We ran r2SCAN on Rh<sub>3</sub>TlPbTe<sub>2</sub> (R-3m, No. 166) and found that its total spin moment is 0.00 μB/formula unit.
We ran r2SCAN on Ti<sub>4</sub>VC<sub>5</sub> (I4/mmm, No. 139) and found that its magnetic moment is 0.00 μB/formula unit.
We ran PBEsol on CoMn3Ni4 (P4/mmm) (remark: not the ground state) and found that its total magnetic moment per formula unit is 7.72 Bohr magnetons.
We ran r2SCAN on TcRu<sub>3</sub> (P-6m2, No. 187) and found that its magnetic moment is 0.00 μB/formula unit.
We ran r2SCAN+rVV10 on YScSe<sub>3</sub> (R3c, No. 161) and found that its magnetic moment per formula unit is 0.00 μB.
When CsGaO<sub>2</sub> (Cmmm, No. 65) is calculated with r2SCAN, the total spin moment is 0.00 μB/formula unit.
We ran r2SCAN on MgUF<sub>6</sub> (Fm-3m, No. 225) (remark: the magnetic order is undecided) and found that its total magnetic moment per formula unit is 2.0 Bohr magnetons.
When Be3Ti7N9 (P3m1) is calculated with r2SCAN, the magnetic moment is 0.00 μB per formula unit.
When thulium oxysulfide (P-3m1, No. 164) is calculated with PBE (remark: 4f moments left out), the magnetic moment is 0.00 μB per formula unit.
We ran r2SCAN+rVV10 on calcium sulfide (F-43m, No. 216) and found that its total magnetic moment is 0.00 μB per formula unit.
We ran r2SCAN on Pb2HfRuO6 (Fm-3m) (remark: another spin order may be lower) and found that its total magnetic moment per formula unit is 2.0 Bohr magnetons.
We ran r2SCAN+rVV10 on Ag<sub>2</sub>RhSiSe<sub>5</sub> (P2<sub>1</sub>/m, No. 11) and found that its total magnetic moment per formula unit is 0.00 Bohr magnetons.
When EuCoO<sub>2</sub> (Pbam, No. 55) is calculated with PBE+U, the net magnetic moment is 0.00 μB per formula unit.
We ran r2SCAN+U on SrV<sub>2</sub>O<sub>5</sub> (Pmmn, No. 59) and found that its magnetic moment is 0.00 μB/formula unit.
When actinium oxyfluoride (R-3m, No. 166) is calculated with r2SCAN, the total spin moment is 0.00 μB/formula unit.
We ran r2SCAN+D4 on Sb2PoTe2 (P-3m1) and found that its net moment is 0.00 μB/formula unit.